AM05 gives MgO2 (space group Pa-3) (-1.5% uniaxial strain along [001]) a lowest zone-centre optic mode frequency (negative when imaginary) of 217.6 cm-1.
GGA-PBEsol predicts that ZnCd3SSe2Te (space group #8) (ε = +3% along [010], all other strain components zero) has a lowest zone-centre optic mode frequency (negative when imaginary) of 34.02 cm-1.
PET-OMat-S (machine-learned potential) gives cobalt indium silicide (CoInSi) (space group #11) a lowest zone-centre optic mode frequency (negative when imaginary) of 100.9 cm-1.
GGA-PBEsol gives CdSn2Se2Te (space group #156) (biaxially strained by +3% in the (0001) plane) a lowest zone-centre optic mode frequency (negative when imaginary) of 32.84 cm-1.